DFT results

r²SCAN predicts that Ba2Rh5Sn4 (space group Fmmm) has a shear modulus of 40 GPa and a Young's modulus of 106 GPa.
r2SCAN+rVV10 gives nickel (001) on a vanadium nitride (001) substrate a spacing of 1.98 Å.
HSE06 gives V5Te8 (space group P-3m1) a theoretical band gap of 0.00 eV.
r2SCAN+rVV10 predicts that C$_{12}$H$_{12}$BBrCdN$_{8}$ (space group P4/n, #85) has a nearest neighbours (C–H) of 1.08 Å, a nearest neighbours (C–N) of 1.32 Å, a nearest neighbours (B–N) of 1.55 Å, a nearest neighbours (Cd–N) of 2.30 Å and a nearest neighbours (Cd–Br) of 2.82 Å.
PET-OMat-S (machine-learned potential) predicts that UIr$_{3}$B$_{2}$ (space group P6/mmm, #191) (under uniaxial strain of +0.5% in the [0001] direction) (remark: without LO-TO splitting) has a highest zone-center phonon frequency of 652 cm-1.
r2SCAN+U gives CuMgMn$_{3}$O$_{8}$ (space group C2/m, #12) a mean field temperature of 162 K, a Curie Weiss temperature of 102 K and a magnon bandwidth of 62 meV.
HSE06 gives Sb_Si at the C49-TiSi$_{2}$(010)/Si(001) interface (at a coverage of 1.69 × 10¹⁴ atoms cm⁻²) (remark: the contact is strongly strained; a lone dopant may differ; an idealized interface; the same calculation in r2SCAN failed its lab check) an energy relative to the main interface site (in place of Si, in the interior of Si) of 1.15 eV, an energy relative to the main interface site (in place of Si, in the third atomic layer of Si) of 0.57 eV, an energy relative to the main interface site (in place of Si, in the first atomic layer of C49-TiSi2) of 0.00 eV and an energy relative to the main interface site (in place of Si, in the interior of C49-TiSi2) of 1.99 eV.
PET-MAD-S 1.6 (machine-learned potential) gives Tl2CdZnF6 (space group Fm-3m) (on the lattice of Cs2CdZnF6) a lowest optical phonon at the zone centre (negative if imaginary) of 27.47 cm⁻¹.